[r2SCAN] Y3Si5 (Fdd2): maximum ρλ over the transport axes = 37.2 ×10⁻¹⁶ Ω m²
[r2SCAN] Cs3Rb3ZnF8 (R-3m, No. 166): energy above hull (E_hull) = 55 meV per atom, energy of cohesion = 3.66 eV per atom, D_calc = 4.05 g/cc
[HSE06 + SOC] Sr2ZrO4 (Pbam, No. 55), holes: thermoelectric power at 300 K and a carrier density of 1e+18 cm⁻³ = 658 μV K⁻¹, thermoelectric power at 300 K and a carrier density of 1e+19 cm⁻³ = 461 μV K⁻¹, thermoelectric power at 300 K and a carrier density of 1e+20 cm⁻³ = 272 μV K⁻¹, thermoelectric power at 300 K and a carrier density of 1e+21 cm⁻³ = 111 μV K⁻¹
[r2SCAN] Na2HgF4 (I41/amd): energy offset between the first and second valence bands = 0.00 eV
[PBEsol] Ni3S (Cmcm), +3% biaxial strain in the (001) plane: lowest Γ-point phonon frequency excluding acoustic modes (imaginary reported as negative) = 28.99 cm-1
[r²SCAN+rVV10] NaSn2As2 (R-3m, No. 166), wavelength: 633, thickness: 10: smallest eigenvalue of the plasma frequency tensor = 1.96 eV, ratio of the second-largest to the largest principal plasma energy = 1, energy width ΔE of the transparent range above the lowest plasmon resonance = 0.18 eV, optical reflectivity at a wavelength of 633 nm = 40 %, −Re(ε)/Im(ε) at a wavelength of 633 nm = 0.00, CIE L* = 71
[HSE06] SrAuScS3 (P2_1/m, No. 11): calculated E_gap = 0.00 eV
[r²SCAN with HSE06 band edges] YF3 (P6_3/m, No. 176), Cu_i defect (remark: further charges may be stable): zero-phonon energy for electron capture at a centre of charge +2 = 6.56 eV, Franck–Condon shift for electron capture at charge +2 = 1.91 eV, mean phonon energy Eph for capture of an electron by the +2 charge state = 46 meV, lower limit of the Huang-Rhys parameter for electron capture at q = +2 = 41.9, emission maximum assuming radiative electron capture by a center of charge +2 = 4.65 eV
[r2SCAN] AgCdO2 (C2/m): second-order elastic constant C46 = 7.5 GPa
[r2SCAN] ordered Sc7Hf0.5Zr0.5 (Amm2, No. 38): density of states at the Fermi level with spin-orbit coupling = 0.87 per eV per atom, cohesive energy with SOC = 4.23 eV per atom
[r2SCAN] a-Hf–Lu–O (20.1 at.% Hf, 15.8 at.% Lu and 64 at.% O) (remark: a learned potential made the glass): static dielectric constant ε0 = 17.538
[r2SCAN] ZrTaRu2 (P4/mmm, No. 123): average atomic basin volume of zirconium from Bader analysis = 12.3 Å3, average atomic basin volume of tantalum from Bader analysis = 14.5 Å3, average atomic basin volume of ruthenium from Bader analysis = 19.5 Å3
[r2SCAN] MgHfIrGa (F-43m, No. 216) (remark: without LO-TO splitting): top zone-centre optical mode = 307 cm-1
[r²SCAN+rVV10 with HSE06 band edges] Fm-3m SrO(100)/P-3m1 Cs2PtC2(10-10): VBO (SrO − Cs2PtC2) = -2.25 eV, CBO (SrO − Cs2PtC2) = 1.01 eV
[HSE06] olivine LiNiPO4 (remark: in its own antiferromagnetic order): net magnetization = 0.00 μB per atom
[r²SCAN + SOC] RuSi2 (Cmce, No. 64) (remark: The undoped crystal's own electrons and holes change the coefficient by 10 μV/K or more up to 10¹⁸ per cm³ at 900 K, and the second set's often at heavier doping and lower temperature too. Those values hang on the gap, and on giving electrons and holes the same relaxation time. HSE06 gives these bands a gap of 1.13 eV): intrinsic electrical conductivity in the a direction divided by the relaxation time at 600 K = 0.0037 ×10¹⁸ per Ω m s, intrinsic electrical conductivity in the a direction divided by the relaxation time at 900 K = 0.086 ×10¹⁸ per Ω m s, intrinsic b-axis conductivity per unit relaxation time (σb/τ) at T = 600 K = 0.0033 ×10¹⁸ per Ω m s, intrinsic b-axis conductivity per unit relaxation time (σb/τ) at T = 900 K = 0.086 ×10¹⁸ per Ω m s, intrinsic c-axis conductivity per unit relaxation time (σc/τ) at T = 600 K = 0.0029 ×10¹⁸ per Ω m s, intrinsic c-axis conductivity per unit relaxation time (σc/τ) at T = 900 K = 0.071 ×10¹⁸ per Ω m s